| Formula | Symmetry | Case | Method | Result |
|---|---|---|---|---|
| In2Ga2PSb3 | P3m1 | +0.8% uniaxial strain along [0001] | r2SCAN meta-GGA | lowest optical phonon at the zone centre (negative if imaginary) 29.71 cm⁻¹ |
| Ti3Ni2Pd2As4 | No. 6 | - | r2SCAN meta-GGA | volume 16 Å³/atom |